When orthorhombic CaSnN2 (Pna21) is calculated with HSE, the magnetic moment per formula unit is 0.00 μB. We ran GGA-PBE on titanite-type CaO<sub>5</sub>Si<sub>2</sub> and found that its net magnetisation per formula unit is 0.00 Bohr magnetons. We ran r2SCAN+rVV10 on IrSbSe (Pca21) and found that its total magnetic moment per formula unit is 0.00 μB. When SrNiO3 (R-3m) is calculated with r²SCAN (remark: other calculations of this phase find no net moment), the total magnetic moment is 1.11 μB per formula unit. When MnSc<sub>2</sub>TiO<sub>6</sub> (manganese scandium titanium oxide) (No. 14) is calculated with r2SCAN+U, the total spin moment is 0.00 μB/formula unit. When AgNi<sub>2</sub>GaF<sub>8</sub> (silver nickel gallium fluoride) (No. 65) is calculated with r²SCAN (remark: other calculations of this phase find no net moment), the total magnetic moment is 4.00 μB/formula unit. When RbGaH<sub>4</sub> (rubidium gallium hydride) (No. 129) is calculated with GGA-PBEsol, the net moment is 0.00 μB/formula unit. We ran r2SCANh on Sr5V3O13 (P63/m) and found that its magnetic moment is 0.00 μB/formula unit. We ran BEEF-vdW on cubic NiS<sub>2</sub> (remark: in its own antiferromagnetic order) and found that its total spin moment is 0.00 μB per formula unit. When Sr3ScRhO6 (R-3c) is calculated with LDA, the magnetic moment is 0.00 μB/formula unit. We ran r2SCAN+rVV10 on the Ba-Cu compound Ba<sub>4</sub>Cu (No. 64) and found that its magnetic moment per formula unit is 0.57 μB. We ran r²SCAN on HfTa<sub>2</sub>O<sub>7</sub> (hafnium tantalum oxide) (No. 15) and found that its magnetic moment is 0.00 μB/formula unit. We ran LDA on AsCr<sub>2</sub>Cu<sub>2</sub>P (No. 99) and found that its net moment per formula unit is 0.14 μB. When Ag<sub>7</sub>CdGdSe<sub>8</sub>Sn<sub>3</sub>Te<sub>4</sub> (No. 1) is calculated with r2SCAN+rVV10 (remark: the magnetic order is undecided), the total spin moment is 7.00 μB/formula unit. We ran GGA-PBE on the Lu-Hf-Pt-Sn compound LuHf<sub>2</sub>Pt<sub>3</sub>Sn<sub>3</sub> (No. 119) and found that its magnetic moment per formula unit is 0.00 μB. When antiperovskite Mn3SnN (Pm-3m) is calculated with LDA (remark: other calculations of this phase find no net moment), the total magnetic moment per formula unit is 7.00 μB.